## InGaZnO$_{4}$ (indium gallium zinc oxide) (R3m), $\mathrm{W_{Ga}}$, substituted fraction x = 1/4
GAM results
remark: doubtful: the moment doesn't fit the electron count, so bands are partly filled on this k-mesh
M$_{tot}$ per cell: 2.08 μ_B
largest local magnetic moment (spin contribution): 1.541 μ_B